K2Na4PI3 (space group P-3m1) / r²SCAN / net magnetic moment 0.00 μB/atom
CsCuS4 (space group P2_12_12_1), substitutional phosphorus impurity at the sulfur site (P(S)), site 4a at 0.15 0.36 0.85, in the growth that favours it most / r2SCAN+rVV10 with HSE06 band edges / formation energy with Fermi level at valence band top (charge +1) 1.30 eV / formation energy with Fermi level at valence band top (charge 0) 2.01 eV / formation energy with Fermi level at valence band top (charge -1) 3.54 eV
CePu2O6 (space group P-3m1) / r²SCAN / energy above hull 3 meV/atom / cohesive energy 6.68 eV/atom / density 10.1 g/cm³ / formation energy with spin-orbit coupling -3.619 eV/atom
rocksalt sodium fluoride, on the r2SCAN structure / HSE / calculated band gap 8.64 eV; vs lab value: band gap 11.5 eV